orthorhombic PbICl (lead chloride iodide) in Pnma, orthorhombic; r2SCAN+rVV10; heat capacity at constant volume (50 K): 45.0 J/(mol K); heat capacity at constant volume (100 K): 63.0 J/(mol K); heat capacity at constant volume (200 K): 71.4 J/(mol K); heat capacity at constant volume (298 K): 73.2 J/(mol K); heat capacity at constant volume (600 K): 74.4 J/(mol K); heat capacity at constant volume (1000 K): 74.7 J/(mol K)
C-type lutetium pyrosilicate (Lu2Si2O7); r2SCAN meta-GGA; heat capacity at constant volume (50 K): 31 J/(mol K); heat capacity at constant volume (100 K): 77 J/(mol K); heat capacity at constant volume (200 K): 145 J/(mol K); heat capacity at constant volume (298 K): 187 J/(mol K); heat capacity at constant volume (600 K): 242 J/(mol K); heat capacity at constant volume (1000 K): 262 J/(mol K)
tetragonal NaMgAs in P4/nmm, tetragonal; r2SCAN meta-GGA; heat capacity at constant volume (50 K): 22.5 J/(mol K); heat capacity at constant volume (100 K): 47.1 J/(mol K); heat capacity at constant volume (200 K): 65.1 J/(mol K); heat capacity at constant volume (298 K): 70.2 J/(mol K); heat capacity at constant volume (600 K): 73.5 J/(mol K); heat capacity at constant volume (1000 K): 74.4 J/(mol K)
ZrCuSiAs-type LaMnAsO in P4/nmm, tetragonal; r2SCAN meta-GGA; heat capacity at constant volume (50 K): 24.4 J/(mol K); heat capacity at constant volume (100 K): 55.2 J/(mol K); heat capacity at constant volume (200 K): 81.6 J/(mol K); heat capacity at constant volume (298 K): 90.4 J/(mol K); heat capacity at constant volume (600 K): 97.2 J/(mol K); heat capacity at constant volume (1000 K): 98.8 J/(mol K)
tetragonal MgNiO2 in P4/mmm, tetragonal; r2SCAN+U; heat capacity at constant volume (50 K): 3.6 J/(mol K); heat capacity at constant volume (100 K): 22.0 J/(mol K); heat capacity at constant volume (200 K): 58.4 J/(mol K); heat capacity at constant volume (298 K): 76.8 J/(mol K); heat capacity at constant volume (600 K): 93.2 J/(mol K); heat capacity at constant volume (1000 K): 97.2 J/(mol K)
spinel MgSc2Se4 in Fd-3m; r2SCAN meta-GGA; heat capacity at constant volume (50 K): 49.7 J/(mol K); heat capacity at constant volume (100 K): 109.2 J/(mol K); heat capacity at constant volume (200 K): 151.9 J/(mol K); heat capacity at constant volume (298 K): 163.8 J/(mol K); heat capacity at constant volume (600 K): 171.5 J/(mol K); heat capacity at constant volume (1000 K): 173.6 J/(mol K)
orthorhombic MnSiN2 (manganese silicon nitride) in Pna2_1, orthorhombic; r2SCAN meta-GGA; heat capacity at constant volume (50 K): 6.4 J/(mol K); heat capacity at constant volume (100 K): 21.2 J/(mol K); heat capacity at constant volume (200 K): 46.4 J/(mol K); heat capacity at constant volume (298 K): 64.0 J/(mol K); heat capacity at constant volume (600 K): 87.2 J/(mol K); heat capacity at constant volume (1000 K): 94.8 J/(mol K)
monoclinic Ca2CrSbO6 in P2_1/m, monoclinic; r2SCAN+U; heat capacity at constant volume (50 K): 18 J/(mol K); heat capacity at constant volume (100 K): 71 J/(mol K); heat capacity at constant volume (200 K): 151 J/(mol K); heat capacity at constant volume (298 K): 191 J/(mol K); heat capacity at constant volume (600 K): 232 J/(mol K); heat capacity at constant volume (1000 K): 243 J/(mol K)